DFT results

| Compound | Space group | Method | Result | experiment |
|---|---|---|---|---|
| Y2MgRh4Ge3 | P-4m2 | DFT-r2SCAN | convex hull distance ΔE_hull 39 meV atom⁻¹; cohesive energy Ec 5.21 eV per atom; DOS at EF 0.56 per eV per atom; bare Sommerfeld coefficient 13.3 mJ/(mol K²); crystallographic density Dx 7.77 g/cc | - |
| beta-Sb2Te3 | C2/m | r2SCAN+rVV10 | convex hull distance ΔE_hull 78 meV atom⁻¹; cohesive energy Ec 2.67 eV per atom; DOS at EF 0.28 per eV per atom; bare Sommerfeld coefficient 3.25 mJ/(mol K²); crystallographic density Dx 6.55 g/cc; ΔHf (incl. SOC) -0.046 eV per atom | Sb2Te3 (R-3m): cohesive energy 2.53 eV per atom (heats of formation), density 6.52 g/cm³; Sb2Te3 (rhombohedral, R-3m): formation enthalpy -56.5 kJ/mol (298 K) |
| BaPd2Sn | Pmmn | DFT-r2SCAN | convex hull distance ΔE_hull 0.0 meV atom⁻¹; cohesive energy Ec 4.13 eV per atom; DOS at EF 0.63 per eV per atom; bare Sommerfeld coefficient 5.92 mJ/(mol K²); crystallographic density Dx 7.50 g/cc; ΔHf (incl. SOC) -0.752 eV per atom | - |
| SrMg2Ag4Zn | R-3m | DFT-r2SCAN | convex hull distance ΔE_hull 96 meV atom⁻¹; cohesive energy Ec 2.41 eV per atom; DOS at EF 0.34 per eV per atom; bare Sommerfeld coefficient 6.32 mJ/(mol K²); crystallographic density Dx 6.15 g/cc | - |
| La2Cu3InAl4 | P-4m2 | DFT-r2SCAN | convex hull distance ΔE_hull 65 meV atom⁻¹; cohesive energy Ec 4.08 eV per atom; DOS at EF 0.40 per eV per atom; bare Sommerfeld coefficient 9.4 mJ/(mol K²); crystallographic density Dx 5.80 g/cc | - |
| Sc4Fe3In16 | P4/mmm | DFT-r2SCAN | convex hull distance ΔE_hull 110 meV atom⁻¹; cohesive energy Ec 3.15 eV per atom; DOS at EF 0.43 per eV per atom; bare Sommerfeld coefficient 23.5 mJ/(mol K²); crystallographic density Dx 7.19 g/cc | - |
| Pd8Pt2Zn | C2/m | DFT-r2SCAN | convex hull distance ΔE_hull 7 meV atom⁻¹; cohesive energy Ec 4.30 eV per atom; DOS at EF 1.33 per eV per atom; bare Sommerfeld coefficient 34.5 mJ/(mol K²); crystallographic density Dx 13.32 g/cc; ΔHf (incl. SOC) -0.151 eV per atom | - |
| BaRhGe | P21/c | DFT-r2SCAN | convex hull distance ΔE_hull 20 meV atom⁻¹; cohesive energy Ec 4.53 eV per atom; DOS at EF 0.33 per eV per atom; bare Sommerfeld coefficient 2.34 mJ/(mol K²); crystallographic density Dx 6.42 g/cc | - |
| Sr2Au4Ge3Bi | P-4m2 | DFT-r2SCAN | convex hull distance ΔE_hull 45 meV atom⁻¹; cohesive energy Ec 3.61 eV per atom; DOS at EF 0.40 per eV per atom; bare Sommerfeld coefficient 9.4 mJ/(mol K²); crystallographic density Dx 9.96 g/cc; ΔHf (incl. SOC) -0.488 eV per atom | - |
| TaW2MnB4 | Pmm2 | DFT-r2SCAN | convex hull distance ΔE_hull 27 meV atom⁻¹; cohesive energy Ec 7.01 eV per atom; DOS at EF 0.29 per eV per atom; bare Sommerfeld coefficient 5.44 mJ/(mol K²); crystallographic density Dx 13.17 g/cc; ΔHf (incl. SOC) -0.511 eV per atom | - |
| Ni2ZnGa4 | R-3m | DFT-r2SCAN | convex hull distance ΔE_hull 93 meV atom⁻¹; cohesive energy Ec 3.39 eV per atom; DOS at EF 0.40 per eV per atom; bare Sommerfeld coefficient 6.65 mJ/(mol K²); crystallographic density Dx 7.05 g/cc | - |
| Ca6Pd3Ag | P2_1/m | DFT-r2SCAN | convex hull distance ΔE_hull 81 meV atom⁻¹; cohesive energy Ec 3.22 eV per atom; DOS at EF 0.53 per eV per atom; bare Sommerfeld coefficient 12.6 mJ/(mol K²); crystallographic density Dx 3.97 g/cc | - |
| Ca2MnNbO6 | P21/c | DFT-r2SCAN | convex hull distance ΔE_hull 9 meV atom⁻¹; cohesive energy Ec 6.05 eV per atom; DOS at EF 0.03 per eV per atom; bare Sommerfeld coefficient 0.7 mJ/(mol K²); crystallographic density Dx 4.63 g/cc | - |
| RuZn5 | Cmmm | DFT-r2SCAN | convex hull distance ΔE_hull 66 meV atom⁻¹; cohesive energy Ec 2.37 eV per atom; DOS at EF 0.34 per eV per atom; bare Sommerfeld coefficient 4.74 mJ/(mol K²); crystallographic density Dx 8.67 g/cc | - |
| Sr2Zn6Si3 | P-62m | DFT-r2SCAN | convex hull distance ΔE_hull 18 meV atom⁻¹; cohesive energy Ec 2.73 eV per atom; DOS at EF 0.19 per eV per atom; bare Sommerfeld coefficient 5.0 mJ/(mol K²); crystallographic density Dx 5.13 g/cc | - |
| AgGeS2 | Pmn2_1 | DFT-r2SCAN | convex hull distance ΔE_hull 104 meV atom⁻¹; cohesive energy Ec 3.36 eV per atom; DOS at EF 0.21 per eV per atom; bare Sommerfeld coefficient 1.96 mJ/(mol K²); crystallographic density Dx 4.67 g/cc | - |